Calculated properties

| formula | space group | case | theory | remark | result |
|---|---|---|---|---|---|
| Cu2GaAlTe4 | I-4 | N substituting for Te | r²SCAN+rVV10 with HSE06 band edges | - | (0/-1) CTL above the VBM 0.04 eV; (0/-1) CTL below the CBM 1.55 eV |
| monoclinic ZrO2 | P2_1/c | Cl–Y defect pair (Cl_{O}–Y_{Zr}) | r2SCAN | - | (0/-1) CTL above the VBM 4.14 eV |
| CuPt-ordered Ga0.5Al0.5As | - | O substituting for As, site at 0 0 0.12, multiplicity 3, Wyckoff letter a | HSE06 | further charges may be stable | (+1/-1) CTL above the VBM 1.18 eV; (+1/-1) CTL below the CBM 0.53 eV |
| La2ScAlO6 | P2_1/c | La-on-Sc antisite defect | r²SCAN with HSE06 band edges | further charges may be stable | (+1/0) CTL above the VBM 0.80 eV; (+1/0) CTL below the CBM 5.11 eV |
| HfSiO4 | I4_1/amd | N–H defect pair (N_{O}–H_{i}) | HSE06 | N_O–H_i(-2) is lower with its parts further apart | (0/-2) CTL above the VBM 6.03 eV; (0/-2) CTL below the CBM 1.21 eV |
| LaHPo | P-6m2 | vacancy on the H sublattice | DD-RSH-CAM | - | (+1/0) CTL above the VBM 1.57 eV; (+1/0) CTL below the CBM 0.74 eV |
| cubic ZnTe | - | Al substituting for Zn | r²SCAN+rVV10 with HSE06 band edges | - | (+1/-1) CTL above the VBM 2.20 eV; (+1/-1) CTL below the CBM 0.12 eV |
| Cd2OSe | I-42d | In substituting for Cd | HSE06 | further charges may be stable | (+1/0) CTL above the VBM 0.84 eV; (+1/0) CTL below the CBM 0.00 eV |
| double perovskite Ba2ZnMoO6 | - | Nb substituting for Mo | HSE06 | - | (+1/-1) CTL above the VBM 0.77 eV; (+1/-1) CTL below the CBM 2.85 eV |
| Cu2ZnSiS4 | Pmn21 | Tm on Cu's site | r²SCAN with HSE06 band edges | 4f levels left out | (+2/0) CTL above the VBM 1.59 eV; (+2/0) CTL below the CBM 1.08 eV; (0/-2) CTL above the VBM 2.54 eV; (0/-2) CTL below the CBM 0.13 eV |
| Cu2HgSiS4 | Pmn21 | Cu vacancy | DD-RSH-CAM | - | (0/-1) CTL above the VBM 0.07 eV; (0/-1) CTL below the CBM 2.08 eV |
| LaAgOTe | P4/nmm | vacancy on the La sublattice | r²SCAN with HSE06 band edges | - | (0/-1) CTL above the VBM 0.03 eV; (0/-1) CTL below the CBM 2.37 eV; (-1/-2) CTL above the VBM 0.10 eV; (-1/-2) CTL below the CBM 2.30 eV; (-2/-3) CTL above the VBM 0.23 eV; (-2/-3) CTL below the CBM 2.17 eV |